{"compound": "Ca2 Ni3 Si2", "space_group": "Pmma, #51", "method": "r2SCAN meta-GGA", "imaginary dielectric function ε2 (interband only) at 0.5 eV": 56, "imaginary dielectric function ε2 (interband only) at 0.75 eV": 34, "imaginary dielectric function ε2 (interband only) at 1 eV": 26, "imaginary dielectric function ε2 (interband only) at 1.25 eV": 33, "imaginary dielectric function ε2 (interband only) at 1.5 eV": 24, "imaginary dielectric function ε2 (interband only) at 2 eV": 14}
{"compound": "Ca1 Cu3 Y1", "space_group": "Cmcm, #63", "method": "r2SCAN meta-GGA", "imaginary dielectric function ε2 (interband only) at 3 eV": 7.0, "imaginary dielectric function ε2 (interband only) at 5 eV": 3.7}
{"compound": "Al1 Os2 Sc3", "space_group": "P4/mmm, #123", "method": "r2SCAN meta-GGA", "imaginary dielectric function ε2 (interband only) at 3 eV": 18, "imaginary dielectric function ε2 (interband only) at 5 eV": 13}
{"compound": "RuAsO4", "space_group": "I41md", "method": "r2SCAN meta-GGA", "imaginary dielectric function ε2 (interband only) at 3 eV": 4.9, "imaginary dielectric function ε2 (interband only) at 5 eV": 2.9}
{"compound": "Ni3 Si3 Y1", "space_group": "I4/mmm, #139", "method": "r2SCAN meta-GGA", "imaginary dielectric function ε2 (interband only) at 0.5 eV": 38, "imaginary dielectric function ε2 (interband only) at 0.75 eV": 24, "imaginary dielectric function ε2 (interband only) at 1 eV": 26, "imaginary dielectric function ε2 (interband only) at 1.25 eV": 16, "imaginary dielectric function ε2 (interband only) at 1.5 eV": 11, "imaginary dielectric function ε2 (interband only) at 2 eV": 12}
{"compound": "Ag3 Sc4", "space_group": "I4/mmm, #139", "method": "r2SCAN meta-GGA", "imaginary dielectric function ε2 (interband only) at 3 eV": 9.6, "imaginary dielectric function ε2 (interband only) at 5 eV": 5.7}
{"compound": "Ni1 Pd2 Zr1", "space_group": "P4/mmm, #123", "method": "r2SCAN meta-GGA", "imaginary dielectric function ε2 (interband only) at 0.5 eV": 5.2, "imaginary dielectric function ε2 (interband only) at 0.75 eV": 10, "imaginary dielectric function ε2 (interband only) at 1 eV": 15, "imaginary dielectric function ε2 (interband only) at 1.25 eV": 17, "imaginary dielectric function ε2 (interband only) at 1.5 eV": 24, "imaginary dielectric function ε2 (interband only) at 2 eV": 54}
{"compound": "Ba1 Pt1 Si3", "space_group": "I4mm, #107", "method": "r2SCAN meta-GGA", "imaginary dielectric function ε2 (interband only) at 3 eV": 15, "imaginary dielectric function ε2 (interband only) at 5 eV": 8.3}
{"compound": "Bi5 Ca2 In1", "space_group": "Cmmm, #65", "method": "r2SCAN+rVV10", "imaginary dielectric function ε2 (interband only) at 0.5 eV": 125, "imaginary dielectric function ε2 (interband only) at 0.75 eV": 84, "imaginary dielectric function ε2 (interband only) at 1 eV": 52, "imaginary dielectric function ε2 (interband only) at 1.25 eV": 35, "imaginary dielectric function ε2 (interband only) at 1.5 eV": 28, "imaginary dielectric function ε2 (interband only) at 2 eV": 15}
{"compound": "SnBi3", "space_group": "Pmmn", "method": "r2SCAN+rVV10", "imaginary dielectric function ε2 (interband only) at 0.5 eV": 82, "imaginary dielectric function ε2 (interband only) at 0.75 eV": 51, "imaginary dielectric function ε2 (interband only) at 1 eV": 30, "imaginary dielectric function ε2 (interband only) at 1.25 eV": 36, "imaginary dielectric function ε2 (interband only) at 1.5 eV": 54, "imaginary dielectric function ε2 (interband only) at 2 eV": 31}
{"compound": "Al5 Co1 Nb1", "space_group": "P4/mmm, #123", "method": "r2SCAN meta-GGA", "imaginary dielectric function ε2 (interband only) at 0.5 eV": 40, "imaginary dielectric function ε2 (interband only) at 0.75 eV": 15, "imaginary dielectric function ε2 (interband only) at 1 eV": 13, "imaginary dielectric function ε2 (interband only) at 1.25 eV": 15, "imaginary dielectric function ε2 (interband only) at 1.5 eV": 14, "imaginary dielectric function ε2 (interband only) at 2 eV": 17}
{"compound": "Al2 Ga3 La3", "space_group": "Cmcm, #63", "method": "r2SCAN meta-GGA", "imaginary dielectric function ε2 (interband only) at 0.5 eV": 61, "imaginary dielectric function ε2 (interband only) at 0.75 eV": 40, "imaginary dielectric function ε2 (interband only) at 1 eV": 30, "imaginary dielectric function ε2 (interband only) at 1.25 eV": 23, "imaginary dielectric function ε2 (interband only) at 1.5 eV": 21, "imaginary dielectric function ε2 (interband only) at 2 eV": 18}